Calculated properties

[r2SCAN meta-GGA] FeIr3 (P63/mmc, hexagonal) (remark: not the ground state): density ρ = 18.97 g cm⁻³, nearest-neighbor distance averaged over all atoms = 2.666 Å, a = 5.425 Å, lattice constant c = 4.345 Å, mean distance between the iron site and the 12 closest atoms = 2.689 Å [expt.: FeIr3 (chengdeite, Pm-3m): density 19.3 g/cm³ (X-ray density)]
[r2SCAN meta-GGA] CaLaSi2 (Cmcm, orthorhombic): modulus of rigidity = 41.6 GPa, Young modulus = 101 GPa, Poisson's ratio (μ) = 0.21, density ρ = 3.93 g cm⁻³, inverse volume compressibility = 53.6 GPa, AU = 0.87